Calculated properties

yttrium ruthenium boride (YRu₂B₂) (Fddd), temperature: 1200 | PET-MAD | thermal expansion anisotropy (α_max − α_min along the cell axes) from 300 K to 1200 K in MD with a universal potential 38.4 ppm/K